DFT results

Crystal; Symmetry; Method; Result
potassium thallium tungsten sulfide KTlWS4; No. 11; r2SCAN+rVV10; "cell volume 391.3 Å³; number of atoms in the cell 14"
Au; No. 229; GGA-PBE; "volume of the conventional unit cell 36.07 Å³; number of atoms in the cell 2"